DFT results

Formula; Symmetry; Functional; Result
PaOI; C2/m; r2SCAN+rVV10; volume of the unit cell (12 atoms) 293.0 Å³
Sn4SiAs6; Cc; r2SCAN+rVV10; "unit-cell volume (Z = 4) 1164 Å³; volume per atom 26.45 Å³"
GaRhCoNb; F-43m; r²SCAN; "cell volume 226.9 Å³; number of atoms in the cell 16; volume per atom 14.18 Å³"
InNi2Sb3O8; Ama2; PBE+U; unit cell volume (56 atoms) 885.9 Å³